Crystal, Symmetry, Case, Functional, AMSET-predicted Seebeck coefficient α at nh = 10¹⁹ cm⁻³ and T = 900 K [μV K⁻¹], Maximum p-type power factor at 900 K from AMSET [μW/(cm K²)], AMSET best-axis power factor S²σ at optimal hole doping at 900 K [μW/(cm K²)], "Thermoelectric power factor (PF) anisotropy ratio, best/worst axis, with hole doping optimized for the best axis (AMSET, T = 900 K)", Peak p-type ZT at 900 K with an assumed lattice thermal conductivity
monoclinic Zn3In2Te6, #5, "temperature: 900, bands: hse06, carriers: holes, doping: 19", "AMSET without the carriers' screening of phonons (r²SCAN's bands fitted to HSE06's, with spin-orbit coupling)", 422, 13.7, 15.7, 1.3, 0.79